First-principles data

Formula	Symmetry	Functional	Remark	Total magnetic moment [μB per formula unit]
PbCaTeO6	P312	HSE06	-	0.00
Zr5CN4	R-3m	r²SCAN	-	0.00
Sn3Zn4K3Rb3Se13	R3m	r2SCAN+rVV10	-	0.00
PaS2	Fm-3m	r²SCAN	another spin order may be lower	1.00
In2Ba3O5Cl2	I4/mmm	r2SCANh	-	0.00
Ti4CO	I-4m2	r²SCAN	-	0.00
Bi2MgSnO6	R3	r²SCAN	-	0.00
vanadyl molybdate	P4/n	r2SCAN+U+rVV10	in its own antiferromagnetic order	0.00
V5B2Sb	I4/mcm	r²SCAN	-	0.00
Nb16CrNi7O48	C2	r2SCAN+U	the magnetic order is undecided	10.00
palladinite (palladium oxide)	-	r²SCAN	-	0.00
Pb5Sb2Te5	P3m1	r2SCAN+rVV10	-	0.00
Fe4VC2Si	I4/mcm	PBE	another spin order may be lower	2.82
HgAg2Ni16Fe9	P4/mmm	r²SCAN	the magnetic order is undecided	39.00
Mg(H5O2)F3·4H2O	P-1	r2SCAN+D3	-	0.00
Zn3FeTi8	P4/mmm	r²SCAN	-	0.00